Calculated properties

Sc2SbO [Pmmn], (111) surface
functional: DFT (r2SCAN)
E_vac − E_F: 3.68 eV

MnIr2Al4 [R-3m, No. 166]
functional: DFT (r2SCAN)
density of states at the Fermi level with spin-orbit coupling: 0.26 per eV per atom
atomisation energy per atom including spin-orbit effects: 5.18 eV/atom

La2AgIn [P4/mmm, No. 123]
functional: DFT (r2SCAN)
V_zz(In): -10.0 ×10²¹ V/m²
quadrupole asymmetry parameter for indium: 0.00
magnitude of e²qQ/h at the In site: 187 MHz
highest nuclear quadrupole resonance frequency of indium: 31.2 MHz

Sc2GaC [P63/mmc, No. 194]
functional: DFT (r2SCAN)
unscreened Drude ħω_p: 3.84 eV
minimum unscreened plasma energy over polarizations: 0.76 eV
lowest plasmon energy: 13.06 eV
localized surface plasmon resonance quality factor −ε_1/ε_2 at 633 nm: 0.10
solar absorptivity of the opaque material: 47 %
T_vis of a 10 nm film: 37 %

NbW5 [C2/m, No. 12]
functional: r²SCAN+SOC
N(E) within ~0.4 eV of E_F: 0.363 states/eV per atom

HfRhPdAg [Pmmm]
functional: DFT (r2SCAN)
density ρ: 12.86 g cm⁻³
average nearest-neighbor distance: 2.737 angstrom
length of lattice vector a: 3.702 angstrom
unit-cell edge length b: 4.033 angstrom
c-axis length: 4.288 angstrom
average distance d_avg from Hf to the 12 nearest atoms: 2.838 angstrom

ScCo6Ge6 [P-62m, No. 189]
functional: DFT (r2SCAN)
net magnetization: 0.00 Bohr magnetons per atom

P42/nmc HfO2(100) on F-43m GaN(110)
functional: r²SCAN+rVV10 with HSE06 band edges
valence-band offset (film minus the substrate): -1.29 eV
conduction-band offset (film minus the substrate): 2.01 eV
experimental value: the interface of GaN with HfO2: valence band offset 0.3 eV (in size), conduction band offset 2.5 eV (HfO2's edge is the higher, plasma oxidation of Hf, XPS)